Computed values

L10 MnPd in P4/mmm was studied in the RPA on formation and cohesion (on r2SCAN's orbitals), where its cohesive energy E_coh from ACFDT-RPA equals 3.59 eV atom⁻¹.